Simulation summary

BaHgSe2 (Pmc21), Se-on-Hg antisite (Se_{Hg}), site 2b at 0.5 0.35 0.84 / hybrid DFT (HSE06) (remark: further charges may be stable) / transition level above valence band (+2/+1) 0.41 eV / transition level below conduction band (+2/+1) 1.16 eV / transition level above valence band (+1/0) 0.63 eV / transition level below conduction band (+1/0) 0.94 eV / transition level above valence band (0/-2) 1.17 eV / transition level below conduction band (0/-2) 0.39 eV
Ag2Zn (I4/mmm) / DFT (r2SCAN) / states at the Fermi level per eV per atom of its element (Ag 4d) 0.041 / states at the Fermi level per eV per atom of its element (Zn 3d) 0.005
L12 ScIr3 / PBEsol + spin-orbit coupling / resistivity at 300 K 24.0 μΩ cm
K2CuCrSe4 (Fddd) / r²SCAN+rVV10 / quadrupole coupling size (Cu) 14.6 MHz / highest NQR line (Cu) 7.38 MHz / field gradient Vzz (Cr) 1.25 ×10²¹ V/m² / field gradient's asymmetry (Cr) 0.34 / quadrupole coupling size (Cr) 4.52 MHz / highest NQR line (Cr) 2.30 MHz
Ge3Te2Se (P3m1), holes / HSE06 + spin-orbit coupling / highest power factor over relaxation time (300 K) 13 ×10¹⁰ W/(m K² s) / highest power factor over relaxation time (600 K) 40 ×10¹⁰ W/(m K² s) / highest power factor over relaxation time (900 K) 73 ×10¹⁰ W/(m K² s)
PdPt8Al2 (C2/m) / DFT (r2SCAN) / mean Bader charge (Pd) 0.12 e / mean Bader charge (Pt) -0.58 e / mean Bader charge (Al) 2.25 e
MnCuZn6 (P4/mmm), +3% biaxial strain in the (001) plane / DFT (LDA) / net moment 0.35 μB per atom
Y3Cu2 (Cmmm) / DFT (r2SCAN) / states at the Fermi level 0.82 per eV per atom